Simulation summary

| Compound | Space group | Theory | Enthalpy of formation [eV per atom] |
|---|---|---|---|
| NaSr2AsO | P4/mmm, #123 | SevenNet-l3i5+D3(BJ) (machine-learned potential) | -1.67 |